{"compound": "FrAmF₆", "space_group": "R3̄, no. 148", "method": "DFT-HSE06", "calculated direct gap Eg^dir [eV]": 3.87}
{"compound": "KAg4NBr2", "space_group": "R-3m", "method": "PET-OMat-S (machine-learned potential)", "highest zone-center phonon frequency of the computed cell [cm-1]": 442.6}
{"compound": "Ga₂SiS", "space_group": "I4̄2d, no. 122", "system": "Co_Ga defect", "method": "r2SCAN, against HSE06's band edges", "acceptor ionisation energy (EA − EV) [eV]": 1.04, "depth ΔE of the deepest defect level from the closer of Ec and Ev [eV]": 1.04}
{"compound": "KYSiSe₂S₂", "space_group": "P2₁, no. 4", "method": "SCAN+rVV10", "remark": "doubtful", "CBM effective mass [m0]": 1.41}
{"compound": "MnNi2P", "space_group": "Pnma", "method": "DFT-r2SCAN", "nearest-neighbour Ni–P distance [Å]": 2.20, "nearest-neighbour Mn–P distance [Å]": 2.49}
{"compound": "Ni₃Pd₃Se₈", "space_group": "R3̄m, no. 166", "method": "DFT-r2SCAN", "3d orbital population per Ni atom (occupied states)": 8.7, "barycentre of the filled part of the Ni 3d band referenced to the Fermi energy [eV]": -2.18, "4d orbital population per Pd atom (occupied states)": 8.8, "barycentre of the filled part of the Pd 4d band referenced to the Fermi energy [eV]": -3.97, "4p orbital population per Se atom (occupied states)": 4.4, "barycentre of the filled part of the Se 4p band referenced to the Fermi energy [eV]": -3.91}
{"compound": "Cu₃Mo₂O₁₀", "space_group": "P2₁/c, no. 14", "method": "DFT-r2SCAN", "formation energy relative to the convex hull [meV per atom]": 65, "E_coh [eV per atom]": 4.78, "density [g/cm^3]": 4.36}
{"compound": "ZrPt₅As", "space_group": "P4/mmm, no. 123", "method": "DFT-r2SCAN", "DOS at EF with SOC [per eV per atom]": 0.41}
{"compound": "La₂Pt₂Al", "space_group": "C2/c, no. 15", "method": "DFT-r2SCAN", "Al quadrupolar coupling magnitude [MHz]": 3.22, "highest Al NQR frequency [MHz]": 0.963}
{"compound": "YMg₂In", "space_group": "P4/mmm, no. 123", "method": "DFT-r2SCAN", "N(EF) [per eV per atom]": 0.50}
{"compound": "CaPdIn2", "space_group": "Cmcm", "method": "DFT-r2SCAN", "hyperbolic spectral bandwidth Δ(ħω) [eV]": 0.00, "mean imaginary part of the interband dielectric function from 800 to 2500 nm": 28}
{"compound": "Ba2V5O9", "space_group": "P4/mmm", "method": "r2SCAN+U", "Drude plasma frequency [eV]": 1.13, "root mean square (RMS) electron velocity on the Fermi surface [×10⁵ m/s]": 2.49, "ρ0 × λ [×10⁻¹⁶ Ω m²]": 101, "lowest Drude plasma frequency [eV]": 0.01, "largest principal plasma frequency [eV]": 1.39, "best-axis ρλ [×10⁻¹⁶ Ω m²]": 67.1}